Computed values

Ir4CuAuZn6 (P2/m) by r²SCAN+SOC → unit cell volume (Z = 1) 163.8 Å³, volume per atom 13.65 Å³